Calculated properties

Within r²SCAN, Zr (space group Fm-3m) is found to have an energy above the hull (EAH) of 70 meV per atom, an atomization energy per atom of 5.62 eV per atom, a total DOS at the Fermi energy of 1.43 per eV per atom, a bare linear specific-heat coefficient γ<sub>b</sub> of 3.37 mJ/(mol K²) and a density of 6.49 g cm⁻³. Measurements on Zr (P63/mmc) find a Sommerfeld coefficient of 2.8 mJ/(mol K²) (normal state, high-purity sample, low-temperature calorimetry). Measurements on Zr (hexagonal, P63/mmc) find a cohesive energy of 6.25 eV per atom. Measurements on Zr (α, hcp, P63/mmc) find a density of 6.5 g/cm³ (298 K).
Within r²SCAN, Ca<sub>4</sub>Ga<sub>2</sub>Sn<sub>5</sub> (space group P2/m) is found to have an energy above the hull (EAH) of 55 meV per atom, an atomization energy per atom of 3.31 eV per atom, a total DOS at the Fermi energy of 0.27 per eV per atom, a bare linear specific-heat coefficient γ<sub>b</sub> of 7.0 mJ/(mol K²), a density of 4.88 g cm⁻³ and a DFT+SOC formation energy of -0.557 eV per atom.
Mg<sub>2</sub>Al<sub>7</sub> (space group P-31m) was studied in r²SCAN, where its energy above the hull (EAH) equals 38 meV per atom, its atomization energy per atom equals 3.14 eV per atom, its total DOS at the Fermi energy equals 0.38 per eV per atom, its bare linear specific-heat coefficient γ<sub>b</sub> equals 8.10 mJ/(mol K²) and its density equals 2.54 g cm⁻³.
Zr<sub>5</sub>CoPt<sub>2</sub> (space group Pbam) was studied in r²SCAN, where its energy above the hull (EAH) equals 62 meV per atom, its atomization energy per atom equals 6.20 eV per atom, its total DOS at the Fermi energy equals 0.85 per eV per atom, its bare linear specific-heat coefficient γ<sub>b</sub> equals 16.00 mJ/(mol K²), its density equals 9.50 g cm⁻³ and its DFT+SOC formation energy equals -0.642 eV per atom.
Within r²SCAN, Zr3Pt2AuAl3 (space group P-62m) is found to have an energy above the hull (EAH) of 47 meV per atom, an atomization energy per atom of 5.70 eV per atom, a total DOS at the Fermi energy of 0.45 per eV per atom, a bare linear specific-heat coefficient γ<sub>b</sub> of 9.45 mJ/(mol K²), a density of 9.63 g cm⁻³ and a DFT+SOC formation energy of -0.986 eV per atom.
Within r²SCAN, Zr<sub>8</sub>C<sub>2</sub>N (space group C2/m) is found to have an energy above the hull (EAH) of 102 meV per atom, an atomization energy per atom of 6.65 eV per atom, a total DOS at the Fermi energy of 0.62 per eV per atom, a bare linear specific-heat coefficient γ<sub>b</sub> of 15.9 mJ/(mol K²) and a density of 6.35 g cm⁻³.
BaNi2Al9 (space group P6/mmm) was studied in r²SCAN, where its energy above the hull (EAH) equals 0.0 meV per atom, its atomization energy per atom equals 4.04 eV per atom, its total DOS at the Fermi energy equals 0.32 per eV per atom, its bare linear specific-heat coefficient γ<sub>b</sub> equals 9.2 mJ/(mol K²) and its density equals 3.86 g cm⁻³. Experimentally, BaNi2Al9 (P6/mmm) has a density of 3.8 g/cm³ (single crystal, measured density).
Within r²SCAN, LaNi<sub>2</sub>Si (space group Cmcm) is found to have an energy above the hull (EAH) of 40 meV per atom, an atomization energy per atom of 5.10 eV per atom, a total DOS at the Fermi energy of 0.67 per eV per atom, a bare linear specific-heat coefficient γ<sub>b</sub> of 6.32 mJ/(mol K²) and a density of 6.87 g cm⁻³.
Sc<sub>5</sub>Mg<sub>5</sub>Ag<sub>2</sub> (space group C2/m) was studied in r²SCAN, where its energy above the hull (EAH) equals 80 meV per atom, its atomization energy per atom equals 2.91 eV per atom, its total DOS at the Fermi energy equals 0.88 per eV per atom, its bare linear specific-heat coefficient γ<sub>b</sub> equals 25.1 mJ/(mol K²) and its density equals 3.46 g cm⁻³.
Pt<sub>2</sub>CuAu<sub>6</sub> (space group C2/m) was studied in r²SCAN, where its energy above the hull (EAH) equals 59 meV per atom, its atomization energy per atom equals 3.97 eV per atom, its total DOS at the Fermi energy equals 0.35 per eV per atom, its bare linear specific-heat coefficient γ<sub>b</sub> equals 7.38 mJ/(mol K²), its density equals 18.44 g cm⁻³ and its DFT+SOC formation energy equals 0.000 eV per atom.
Y2Fe3Al9 (space group C2/c) was studied in r²SCAN, where its energy above the hull (EAH) equals 62 meV per atom, its atomization energy per atom equals 4.26 eV per atom, its total DOS at the Fermi energy equals 0.43 per eV per atom, its bare linear specific-heat coefficient γ<sub>b</sub> equals 14.1 mJ/(mol K²) and its density equals 4.30 g cm⁻³.
Fe<sub>2</sub>Ge (space group I4/mmm) was studied in r²SCAN, where its energy above the hull (EAH) equals 86 meV per atom, its atomization energy per atom equals 4.38 eV per atom, its total DOS at the Fermi energy equals 0.59 per eV per atom, its bare linear specific-heat coefficient γ<sub>b</sub> equals 4.17 mJ/(mol K²) and its density equals 8.04 g cm⁻³.